At the LDA level, Pd2GeSi in Pmc21 shows a density of states within about 0.4 eV of the Fermi level of 0.282 states/eV per atom.